First-principles data

DFT-r2SCAN predicts that Mg2PdCu (P4/mmm) has a partial DOS of Pd 4d states at E_F per eV and Pd atom of 0.16 and a partial DOS of Cu 3d states at E_F per eV and Cu atom of 0.061.

r2SCAN+rVV10 predicts that Na2ScSbSe4 (P2/m) has an E_above_hull of 16 meV atom⁻¹, a cohesion energy of 3.79 eV per atom, a ρ_calc of 4.56 g/cm3 and an energy of formation including the spin-orbit interaction of -1.279 eV per atom.

DFT-r2SCAN predicts that Cu3InSe4 (I-42m) has a formation energy per atom of -0.4 eV per atom.

DFT-r2SCAN predicts that Hf2Zr4Sn3C3 (C2/c) has a number of electrons in occupied 5d states per Hf atom of 3.0, a number of electrons in occupied 4d states per Zr atom of 3.0, a mean energy of the filled zirconium 4d states measured from the Fermi level of -2.90 eV, a number of electrons in occupied 5s states per Sn atom of 1.4, a mean energy of the filled tin 5s states measured from the Fermi level of -7.76 eV and a number of electrons in occupied 5p states per Sn atom of 2.8.

rSCAN gives BaSrZr2As4 (P-6m2) (1 + 1 superlattice) (remark: doubtful: it includes the strain energy of another functional's geometry) a formation energy per atom of -1.3 eV per atom.

DFT-r2SCAN predicts that Zr2Ga (I4/mcm) has an electrical resistivity at 300 K of 39 μΩ cm.

r2SCAN+rVV10 predicts that C10H32CuN2O14P4 (P-1) has an E_above_hull of 82 meV atom⁻¹, a cohesion energy of 4.30 eV per atom and a ρ_calc of 1.85 g/cm3.

r2SCAN with HSE06 band edges predicts that a vanadium antisite on the Cd site in brannerite CdV2O6 (remark: further charges may be stable) has a number of unpaired spins in charge state +3 of 0.00, a number of unpaired spins in charge state +1 of 2 and a number of unpaired spins in charge state 0 of 3.

DFT-r2SCAN gives ordered Hg0.2Cd0.8S (R3m) a bulk elastic modulus of 60 GPa.

DFT-r2SCAN predicts that YBi15O24 (Pm) has an atomic volume of 17 Å^3/atom.

r2SCAN+U shifted to the HSE06 gap predicts that MgMnO2 (R-3m) has a n_⊥c (λ = 589 nm) of 1.91 and an index of refraction along c at a wavelength of 589 nm of 1.93.

r2SCAN with HSE06 band edges gives the point defect Cu_i in PdSe (P42/mbc) (under the most favorable growth conditions for the defect) a formation energy for E_F in the middle of the band gap of 0.03 eV.

r2SCAN+rVV10 with HSE06 band edges predicts that the V3Sn (111)/BeS (111)A interface, fit 4 (remark: this method failed a lab check: a barrier's change between two metals on one substrate) has an n-type barrier height of 0.865 eV and a p-type barrier height of 3.21 eV.

r2SCAN with spin–orbit coupling gives NbVPt6 (P4/mmm) a local orbital moment on V for spin quantisation along the c axis of 0.039 Bohr magnetons and a V orbital magnetic moment (spin quantization axis along a) of 0.019 Bohr magnetons.

DFT-r2SCAN gives K3Ca2PuO6 (C2/m) an absolute local spin moment on Pu including SOC of 2.59 Bohr magnetons.

DFT-r2SCAN gives CsHg4I (F-43m) a theoretical minimum vertical gap between the valence and conduction bands of 1.19 eV and a theoretical band gap with SOC of 0.62 eV.